Computed values

At the DFT-r2SCAN level, trigonal calcium copper silver arsenide (CaCu$_2$AgAs$_2$) (P$\bar{3}$m1, trigonal) shows an average interband ε₂ between 800 and 2500 nm of 16.

According to r2SCAN+rVV10, Ba3AgI2 (C2/m) has a heat of formation of -1.12 eV/atom.

At the DFT-r2SCAN level, tetragonal intermetallic La$_5$Ag$_4$In (P4/mmm, tetragonal) shows a mean Bader charge on lanthanum atoms of 1.29 e, a mean Bader charge on silver atoms of -1.30 e and a mean Bader charge on indium atoms of -1.24 e.

According to r2SCAN with HSE06 band edges, Ni on Sc's site in AgScSe2 (P-3m1) has a zero-phonon transition energy for hole capture by the q = -3 defect of 1.34 eV, a structural relaxation energy after a defect of charge -3 captures a hole of 0.28 eV, an average phonon energy ⟨ħω⟩ for hole trapping at a defect of charge -3 of 24 meV, a lower limit on the Huang–Rhys factor for hole capture by a center of charge -3 of 11.8, a classical barrier height E$_b$ for nonradiative h⁺ capture at q = -3 of 0.98 eV and a vertical emission energy for radiative hole capture by the -3 state of 1.06 eV.

According to DFT-r2SCAN, K3AsP2 (C2/c) has a mass density of 2.129 g cm⁻³, a mean nearest-neighbor separation of 2.746 Å, a lattice parameter a of 9.730 Å, a cell parameter along the b axis of 9.757 Å, a lattice parameter c of 9.029 Å and a cell angle beta (conventional cell) of 112.3 °.

At the DFT-r2SCAN level, Y5MgCu4 (P4/mmm) shows a DOS at the Fermi level of 0.66 per eV per atom.

At the DFT-r2SCAN level, monoclinic intermetallic Mg$_4$Ag$_2$Ga$_5$ (P2/m, monoclinic) shows a real part of the relative permittivity at 633 nm of -29 and an imaginary part of the dielectric function at 633 nm of 23.

According to r2SCAN+rVV10, orthorhombic lanthanum yttrium telluride (LaY$_3$Te$_4$) (Cmmm, orthorhombic) has a wavelength of the dip in reflectivity of 470 nm and a R at the reflectance dip of 8 %.

According to r2SCAN+rVV10, monoclinic Sc$_6$O$_4$Se$_5$ (C2/m, monoclinic) (temperature: 300) has a c-axis lattice thermal conductivity at room temperature from the Boltzmann transport equation with r2SCAN of 3.25 W/mK.

According to r2SCAN+rVV10, monoclinic C$_{14}$H$_{10}$CuN$_6$O$_4$ (Cc, monoclinic) has an energy above hull (E$_{hull}$) of 262 meV atom⁻¹, an atomisation energy per atom of 5.18 eV/atom and a mass density of 1.73 g cm⁻³.

At the HSE06 + spin-orbit coupling level, positive charge carriers (holes) in cubic copper niobium fluoride (CuNbF$_6$) (Fm$\bar{3}$m, cubic) shows a maximum PF/τ at room temperature of 35 ×10¹⁰ W/(m K² s), a maximum PF/τ at 600 K of 32 ×10¹⁰ W/(m K² s) and a maximum PF/τ at 900 K of 26 ×10¹⁰ W/(m K² s).

At the r2SCAN+rVV10 with HSE06 band edges level, a hydrogen interstitial defect (H$_{i}$) in hexagonal potassium sodium gallium antimonide (K$_6$Na$_3$GaSb$_4$) (P6$_3$/mmc, hexagonal) (in the growth that favours it most) shows a ΔE$_f$(q = +1) with the Fermi energy at the VBM of 0.61 eV, a ΔE$_f$(q = 0) with the Fermi energy at the VBM of 1.76 eV and a ΔE$_f$(q = -1) with the Fermi energy at the VBM of 2.16 eV.